{"compound": "LiTi3CN3", "space_group": "Pm-3m", "method": "r²SCAN", "volume of the conventional unit cell [Å³]": 74.40, "number of formula units Z": 1}
{"compound": "hexagonal dipalladium silicide", "method": "PET-OMATPES (a learned potential that was trained on r²SCAN), at its own relaxed structure and not DFT's", "volume of the conventional unit cell (Z = 3) [Å³]": 127.4}
{"compound": "Bi2InSbSe6", "space_group": "Pm", "method": "DFT-LDA", "unit cell volume (10 atoms) [Å³]": 277.8}
{"compound": "CaAu6", "space_group": "C2/c", "method": "r²SCAN", "unit cell volume (Z = 4) [Å³]": 544.9, "volume per atom [Å³]": 19.46}
{"compound": "GeSi5", "space_group": "I-4m2", "method": "GFN1-xTB (tight binding)", "unit cell volume [Å³]": 268.1, "number of formula units Z": 2, "volume per atom [Å³]": 22.34}
{"compound": "Cu16Al16Si4O41", "space_group": "Cm", "method": "r²SCAN+U+rVV10", "cell volume V [Å³]": 1602, "number of formula units Z": 2}
{"compound": "C26H8Cl2F14N2O4", "space_group": "P-1", "method": "DFT-LDA", "unit cell volume [Å³]": 578.6, "number of formula units Z": 1, "volume per atom [Å³]": 10.33}
{"compound": "behierite (BTaO4)", "method": "SevenNet-0 (machine-learned potential)", "unit cell volume (Z = 4) [Å³]": 218.0}
{"compound": "Zn7S3Te4", "space_group": "R3m", "method": "GGA-PBEsol", "unit-cell volume (hexagonal axes) [Å³]": 1012, "number of formula units Z": 3}
{"compound": "gallium(II) selenide", "space_group": "Cm", "method": "PBE+D3(BJ)", "unit-cell volume [Å³]": 195.4, "number of formula units Z": 4}
{"compound": "Ba4Te3S", "space_group": "Pm-3m", "method": "GGA-PBEsol", "unit cell volume [Å³]": 316.8, "number of atoms in the cell": 8}
{"compound": "FrAg2CuSe2", "space_group": "C2/m", "method": "PET-MAD-S 1.6 (machine-learned potential)", "remark": "doubtful: it relaxed to a cell whose proportions differ from the given one's by over 8%", "volume of the conventional unit cell [Å³]": 395.8, "number of atoms in the cell": 12}
{"compound": "Lu2Nb2O7", "space_group": "Fd-3m", "method": "MACE-MPA-0 (machine-learned potential)", "cell volume V [Å³]": 1074, "number of atoms in the cell": 88}
{"compound": "C15 TiFe2", "space_group": "Fd-3m", "method": "r²SCAN", "cell volume (24 atoms) [Å³]": 318.2, "volume per atom [Å³]": 13.26}
{"compound": "InGa2AlAs4", "space_group": "P-42m", "method": "r²SCAN", "unit cell volume [Å³]": 193.1, "number of formula units Z": 1}
{"compound": "beta-disodium disulfide", "space_group": "P6_3/mmc", "method": "GGA-PBEsol", "volume of the conventional unit cell [Å³]": 172.6, "number of atoms in the cell": 8, "volume per atom [Å³]": 21.58}
{"compound": "SrCu4P3", "space_group": "P4/mmm", "method": "r²SCAN", "unit cell volume (8 atoms) [Å³]": 122.6}
{"compound": "CaPbP2", "space_group": "I-42d", "method": "rSCAN", "unit-cell volume (Z = 4) [Å³]": 470.6, "volume per atom [Å³]": 29.41}
{"compound": "WSTe", "space_group": "P3m1", "method": "optB88-vdW", "unit cell volume (Z = 1) [Å³]": 67.29}
{"compound": "TaMo2C2", "space_group": "C2/m", "method": "HSE12", "unit cell volume [Å³]": 117.1, "number of formula units Z": 2, "volume per atom [Å³]": 11.71}
{"compound": "Ba2NbO4", "space_group": "I4/mmm", "method": "optB86b-vdW", "cell volume V (Z = 2) [Å³]": 226.0}
{"compound": "TlPdSb2O8", "space_group": "P-1", "method": "r²SCAN", "unit cell volume [Å³]": 292.3, "number of atoms in the cell": 24}
{"compound": "Sb2Po2Te", "space_group": "P-3m1", "method": "r²SCAN+rVV10", "conventional cell volume [Å³]": 172.3, "number of formula units Z": 1}
{"compound": "CeLi2Au3", "space_group": "P4/mmm", "method": "GGA-PBEsol", "unit cell volume [Å³]": 102.4, "number of atoms in the cell": 6, "volume per atom [Å³]": 17.07}